Formula	Space group	Functional	Result
Zr	Fm-3m	PBE	conventional cell volume (4 atoms) 92.79 Å³
Ga3AlP4	Pmm2	GFN1-xTB (tight binding)	unit cell volume (8 atoms) 177.7 Å³
Bi1 Li1 Sr1 Te3	P21/m	PBEsol	unit-cell volume 381.6 Å³; number of formula units Z 2; volume per atom 31.80 Å³
ScCuSe2	C2/m	r²SCAN	cell volume V (16 atoms) 333.2 Å³
C1 Ca1 P1 Ru2	Cmcm	r²SCAN	unit-cell volume 293.2 Å³; number of formula units Z 4; volume per atom 14.66 Å³
FeB-type ZrGe	-	MACE-MPA-0 (machine-learned potential)	conventional cell volume (8 atoms) 151.3 Å³
rutile SnO2	P42/mnm	PET-MAD-S 1.6 (machine-learned potential)	unit cell volume (6 atoms) 72.50 Å³
Ag2 F1 Pt1	R-3m	r²SCAN	volume of the unit cell (hexagonal axes) 175.6 Å³; number of formula units Z 3
Al1 Ga4 N6 Sc1	P3m1	PET-OMAD-S (machine-learned potential)	volume of the conventional unit cell (Z = 1) 140.2 Å³
NaTi2O4	Fd-3m	SevenNet-l3i5 (machine-learned potential)	volume of the conventional unit cell 662.4 Å³; number of formula units Z 8
Hf3ZrO	Pm-3m	r²SCAN	unit cell volume (5 atoms) 91.80 Å³
Al2 Ca1 Ge2	P-3m1	r²SCANh	volume of the unit cell 107.6 Å³; number of atoms in the cell 5; volume per atom 21.51 Å³
Hg1 Li2 S1 Se3 Si1	Cm	PET-MAD-S 1.6 (machine-learned potential)	conventional cell volume 370.4 Å³; number of formula units Z 2; volume per atom 23.15 Å³
Pd3Au8	C2/m	r²SCAN	unit cell volume (Z = 2) 369.3 Å³
SrCa2Au	P4mm	r²SCAN	volume of the unit cell 140.1 Å³; number of atoms in the cell 4
delafossite CuRhO2	R-3m	r²SCAN+rVV10	cell volume V (hexagonal axes, Z = 3) 139.0 Å³; volume per atom 11.58 Å³